DFT results

GGA-PBEsol run on Ti2TaVN2 (titanium tantalum vanadium nitride) [P4mm], under biaxial strain of -1.5% in the (100) plane (remark: doubtful: two programs disagree under PBEsol) finished: extinction coefficient κ (λ = 589 nm) = 3.262, extinction coefficient κ (λ = 193 nm) = 2.315